DFT results

When TiW2MoSi8 (space group Cmmm) is calculated with SCAN, the cell volume is 323.0 Å³, the number of formula units Z is 2 and the volume per atom is 13.46 Å³. We ran r2SCAN+D3(BJ) on lanthanum oxide iodide (LaOI) (space group No. 129) and found that its cell volume is 157.8 Å³ and its number of formula units Z is 2. We ran MACE-MPA-0 (machine-learned potential) on GaNi2HfAs (space group No. 107) and found that its volume of the conventional unit cell is 147.1 Å³ and its number of formula units Z is 2. We ran PBE0 on B2 RhY and found that its unit cell volume (Z = 1) is 39.66 Å³ and its volume per atom is 19.83 Å³. When Sc9Bi5O5 (space group P4/n) is calculated with r2SCAN+rVV10, the unit cell volume is 737.6 Å³ and the number of atoms in the cell is 38. We ran PET-OMat-S (machine-learned potential) on Cu5NiRh2 (space group No. 12) and found that its volume of the unit cell is 200.1 Å³ and its number of formula units Z is 2. When Mn5F6 (space group No. 166) is calculated with r2SCAN+U, the volume of the unit cell (hexagonal axes) is 687.1 Å³ and the number of atoms in the cell is 33. We ran HSE06 on beta-cristobalite-type germanium(IV) oxide (space group No. 122) and found that its volume of the conventional unit cell is 198.9 Å³ and its number of formula units Z is 4. When Sn2ZrS2Se4 (space group No. 12) is calculated with rVV10, the conventional cell volume (Z = 2) is 465.4 Å³ and the volume per atom is 25.86 Å³. We ran r²SCAN on Al15ZrHfPa3Lu20C32 (space group No. 1) and found that its unit cell volume (Z = 1) is 985.7 Å³. When ZnInTlSiTe4 (space group No. 23) is calculated with BEEF-vdW, the unit cell volume (16 atoms) is 522.3 Å³. We ran OFR2 on ZrRaO3 (space group No. 221) and found that its volume of the conventional unit cell (Z = 1) is 75.42 Å³. When Al4Pt4Mg (space group No. 166) is calculated with PBE, the unit cell volume (hexagonal axes, 27 atoms) is 430.4 Å³. When chromium aluminium carbide MAX phase is calculated with revPBE, the unit cell volume is 90.80 Å³ and the number of formula units Z is 2. We ran r2SCAN+rVV10 on Ho2Rb3SbTe6 (space group No. 12) and found that its unit cell volume is 877.4 Å³ and its number of atoms in the cell is 24. We ran HSE06 on TaRhNi4 (space group F-43m) and found that its cell volume V (24 atoms) is 284.4 Å³. When Ga3CaSr2Ge3H3 (space group No. 146) is calculated with PBE, the unit cell volume (hexagonal axes) is 699.5 Å³ and the number of formula units Z is 3. We ran r²SCAN on Al2Cu2RhNiHf2 (space group No. 115) and found that its unit-cell volume (Z = 1) is 117.3 Å³. We ran SOGGA on ZrTi2Ag3Zn3In3 (space group Cmm2) and found that its unit cell volume (24 atoms) is 412.5 Å³. When Cd2MgAsClI2 (space group No. 6) is calculated with HSE06, the unit cell volume (Z = 1) is 248.3 Å³ and the volume per atom is 35.46 Å³. When BiSbSTe2 (space group No. 6) is calculated with MACE-MPA-0 (machine-learned potential), the unit-cell volume is 333.1 Å³, the number of atoms in the cell is 10 and the volume per atom is 33.31 Å³. We ran SevenNet-l3i5 (machine-learned potential) on Sn2K2CS (space group No. 156) and found that its unit cell volume is 154.2 Å³ and its number of atoms in the cell is 6. We ran HSE06 on Hf5Ta4 (space group No. 164) and found that its unit cell volume is 185.1 Å³ and its number of atoms in the cell is 9. When Mn3MoTi2 (space group No. 123) is calculated with PET-OMat-S (machine-learned potential), the unit cell volume is 79.38 Å³ and the number of atoms in the cell is 6. When In4AuNi3Sr4 (space group No. 6) is calculated with PBEsol, the conventional cell volume is 279.2 Å³, the number of atoms in the cell is 12 and the volume per atom is 23.27 Å³. We ran r²SCAN on vanadium metal (V) (space group No. 229) and found that its unit-cell volume (2 atoms) is 26.58 Å³. When Rb3I2 (space group No. 166) is calculated with optB86b-vdW, the unit cell volume (hexagonal axes) is 864.3 Å³ and the number of atoms in the cell is 15. When ZrIrGa2 (space group Cmcm) is calculated with r²SCAN, the unit cell volume (16 atoms) is 265.8 Å³. When B2 MgSc (space group Pm-3m) is calculated with PET-OMAD-S (machine-learned potential), the cell volume (Z = 1) is 45.20 Å³. We ran r²SCAN on Zn5Ni3Co2 (space group No. 123) and found that its cell volume (Z = 1) is 118.2 Å³. We ran PBE on InTlAsCl (space group No. 69) and found that its unit cell volume is 952.8 Å³ and its number of formula units Z is 8. We ran SevenNet-0 (machine-learned potential) on MnAl6Si2 (space group P-62m) and found that its unit cell volume is 139.4 Å³ and its number of atoms in the cell is 9.